DFT results

| formula | space group | functional | remark | result |
|---|---|---|---|---|
| Cu3WSe5 | P312 | r²SCAN+rVV10 | - | unit cell volume (Z = 4) 740.5 Å³ |
| MgZrOsSn intermetallic | F$\bar{4}$3m, no. 216 | DFT (r2SCAN) | - | unit-cell volume 285.8 Å³; number of formula units Z 4 |
| LiPt intermetallic | P$\bar{6}$m2, no. 187 | DFT-PBE | - | unit-cell volume (Z = 1) 27.88 Å³ |
| RbLiSnBr3Cl3 | P1 | hybrid DFT (HSE06) | - | cell volume V 298.6 Å³; number of atoms in the cell 9; volume per atom 33.18 Å³ |
| MgPbTeSe | P$\bar{1}$, no. 2 | SevenNet-l3i5 (machine-learned potential) | - | unit cell volume 225.1 Å³; number of formula units Z 2; volume per atom 28.14 Å³ |
| Rb6(TeO3)TeF2 | P3m1 | DFT (r2SCAN) | - | unit cell volume 366.3 Å³; number of formula units Z 1 |
| K$_{2}$CaHgBr$_{6}$ (potassium calcium mercury bromide) | R3, no. 146 | r²SCAN+rVV10 | - | unit cell volume (hexagonal axes, Z = 3) 990.0 Å³ |
| Pt5C2O2Cl10 | P1 | r²SCAN+D4 | - | cell volume 433.6 Å³; number of formula units Z 1; volume per atom 22.82 Å³ |
| ordered Mg$_{0.25}$Zn$_{0.75}$F$_{2}$ | Immm, no. 71 | MACE-MPA-0 (machine-learned potential) | - | unit cell volume 289.4 Å³; number of atoms in the cell 24; volume per atom 12.06 Å³ |
| MoRu$_{2}$Zn intermetallic | Fm$\bar{3}$m, no. 225 | AM05 | - | unit cell volume (16 atoms) 219.4 Å³ |
| MgCu2SiSTe3 | Cm | PET-OMAD-S+D3(BJ) (machine-learned potential) | - | cell volume (16 atoms) 380.5 Å³ |
| Cu$_{4}$ScGa$_{3}$O$_{8}$ (copper scandium gallium oxide) | P$\bar{3}$m1, no. 164 | DFT-PBE | - | volume of the unit cell 188.5 Å³; number of atoms in the cell 16 |
| rutile tin dioxide | - | DFT (LDA) | - | volume of the unit cell 70.33 Å³; number of atoms in the cell 6 |
| HfV$_{2}$C$_{2}$ (hafnium vanadium carbide) | Imm2, no. 44 | DFT (r2SCAN) | - | unit cell volume (10 atoms) 118.0 Å³ |
| Pb$_{4}$Sn$_{3}$Se$_{7}$ (lead tin selenide) | R3m, no. 160 | DFT-PBEsol | - | unit-cell volume (hexagonal axes) 1153 Å³; number of atoms in the cell 42; volume per atom 27.44 Å³ |
| zinc-blende ZnS | F$\bar{4}$3m, no. 216 | DFT-PBEsol | - | cell volume (Z = 4) 153.9 Å³ |
| LiHfS$_{2}$ (lithium hafnium sulfide) | P6$_{3}$/mmc, no. 194 | rev-vdW-DF2 | - | unit cell volume 136.1 Å³; number of atoms in the cell 8 |
| YBiIn$_{2}$O$_{6}$ (yttrium bismuth indium oxide) | Pmc2$_{1}$, no. 26 | r²SCAN+rVV10 | - | cell volume V (Z = 2) 263.4 Å³ |
| germanium-I | - | DFT (r2SCAN) | - | conventional cell volume 182.9 Å³; number of atoms in the cell 8 |
| Ti$_{6}$CN$_{5}$ | P2/m, no. 10 | CHGNet 0.3.0 (machine-learned potential) | - | volume of the unit cell 116.2 Å³; number of atoms in the cell 12 |
| Cu$_{13}$Mg$_{3}$Co$_{4}$Pt$_{3}$Rh$_{3}$O$_{26}$ | R3, no. 146 | r²SCAN+U | - | volume of the unit cell (hexagonal axes, Z = 3) 1727 Å³ |
| Mg$_{3}$As$_{2}$P$_{4}$ | P$\bar{4}$3m, no. 215 | DFT-PBE | - | volume of the conventional unit cell 206.2 Å³; number of atoms in the cell 9; volume per atom 22.91 Å³ |
| ordered TiVSi$_{2}$As$_{1.5}$P$_{0.5}$ | I4mm, no. 107 | PET-OMat-S (machine-learned potential) | - | cell volume V 358.6 Å³; number of atoms in the cell 24; volume per atom 14.94 Å³ |
| CsRbSiBrI5 | Imm2 | PET-OMAD-S (machine-learned potential) | - | volume of the unit cell (Z = 2) 687.0 Å³; volume per atom 38.17 Å³ |
| Y2Au3Si | Pmm2 | DFT-PBEsol | - | unit cell volume (Z = 1) 121.9 Å³; volume per atom 20.31 Å³ |
| GaAlSb2 | P-4m2 | DFT (r2SCAN) | - | unit cell volume (4 atoms) 116.7 Å³; volume per atom 29.17 Å³ |
| MnIrO3 | R-3 | DFT-PBEsol | not the ground state | volume of the conventional unit cell (hexagonal axes, 30 atoms) 314.8 Å³ |
| Co$_{2}$Ir$_{3}$NiAl$_{6}$ intermetallic | Pm, no. 6 | DFT (r2SCAN) | - | unit cell volume 151.2 Å³; number of formula units Z 1; volume per atom 12.60 Å³ |
| chalcopyrite AgGaS2 | I-42d | hybrid DFT (HSE06) | - | unit-cell volume 348.3 Å³; number of formula units Z 4; volume per atom 21.77 Å³ |
| copper scandium oxide (CuScO$_{2}$) | P4/mmm, no. 123 | DFT-PBE | - | volume of the conventional unit cell (4 atoms) 42.91 Å³ |
| Tl$_{2}$VCl$_{6}$ (thallium vanadium chloride) | I4/mmm, no. 139 | r²SCAN+U+rVV10 | - | unit cell volume (18 atoms) 449.3 Å³ |
| praseodymium oxyselenide (Pr$_{2}$O$_{2}$Se) | P$\bar{3}$m1, no. 164 | DFT (r2SCAN) | - | unit cell volume 100.8 Å³; number of formula units Z 1 |